At the r2SCAN+U level, Cs4AgCu4ZnHf2F24 [C2/m] shows a unit cell volume (72 atoms) of 1246 Å³.

According to TM, Mg3AsClI2 [Pm] has a volume of the unit cell (7 atoms) of 222.3 Å³ and a volume per atom of 31.75 Å³.

According to DFT (PBE), In4AsPSb2 [Pm] has a unit cell volume of 256.2 Å³ and a number of atoms in the cell of 8.

According to r2SCAN+rVV10, cobalt sulfoantimonide [Pca21] has a unit-cell volume (Z = 4) of 197.0 Å³ and a volume per atom of 16.42 Å³.

According to PET-OMat-S (machine-learned potential), Nb2MnFe2Al intermetallic [Cmcm] has a cell volume (24 atoms) of 332.0 Å³.

According to DFT (PBEsol), W2AlNi intermetallic [Pmm2] has a cell volume V of 56.40 Å³ and a number of formula units Z of 1.

At the DFT (r2SCAN) level, Ba2Cu4Sn3Bi [P-4m2] shows a cell volume V of 240.9 Å³, a number of atoms in the cell of 10 and a volume per atom of 24.09 Å³.

At the DFT (LDA) level, zirconium nitride (Zr3N) [P6322] shows a cell volume V (Z = 2) of 139.2 Å³.

At the r2SCAN+rVV10 level, GeSc2Te4 [R3m] shows a conventional cell volume (hexagonal axes, 21 atoms) of 621.2 Å³ and a volume per atom of 29.58 Å³.

At the vdW-DF-cx level, tungsten platinum sulfide (WPtS4) [P2/m] shows a cell volume of 109.7 Å³ and a number of formula units Z of 1.

At the DFT (PBEsol) level, zirconium tantalum molybdenum carbide (Zr2Ta2MoC5) [Imm2] shows a unit cell volume (20 atoms) of 227.8 Å³.

According to MACE-MPA-0 (machine-learned potential), LuNi5 intermetallic [P6/mmm] has a unit cell volume of 79.66 Å³, a number of formula units Z of 1 and a volume per atom of 13.28 Å³.